compound	symmetry	functional	cell volume (Z = 2) [Å³]
monoclinic GeAs₂O₅	P2₁	r2SCAN	269.0